With DFT (PBEsol), we obtain for MnRuV4 (P4/mmm, #123) a unit-cell volume (Z = 1) of 74.68 Å³ and a volume per atom of 12.45 Å³.